First-principles data

With PBEsol+DMFT, we obtain for W₂VS₃Se₃ [Cm, no. 8] (biaxially strained by -3% in the (100) plane) an electronic specific heat coefficient C_el/T of 13.185 mJ/(mol K²).

With PBEsol+DMFT, we obtain for RuNi [P3̄m1, no. 164] an electronic specific heat coefficient C_el/T of 10.096 mJ/(mol K²).

With PBEsol+DMFT, we obtain for InRhCo₂C [P4/mmm, no. 123] an electronic specific heat coefficient C_el/T of 9.655 mJ/(mol K²).

With PBEsol+DMFT, we obtain for a film, in (100) orientation, of SrCo₂Ga₂ (around 10 angstroms thick, outermost gallium swapped out for aluminum) an electronic specific heat coefficient C_el/T of 23.440 mJ/(mol K²).

With PBEsol+DMFT, we obtain for TaNbMn [Ima2, no. 46] an electronic specific heat coefficient C_el/T of 8.982 mJ/(mol K²).

Calculations on Cr₄InAlC₂ [P6̄m2, no. 187] with PBEsol+DMFT yield an electronic specific heat coefficient C_el/T of 19.928 mJ/(mol K²).

Calculations on Pd3Al2GaO6 [C2/m] with PBEsol+DMFT yield an electronic specific heat coefficient C_el/T of 4.28 mJ/(mol K²).

With PBEsol+DMFT, we obtain for Cr₂ZnN [Cmcm, no. 63] an electronic specific heat coefficient C_el/T of 12.452 mJ/(mol K²).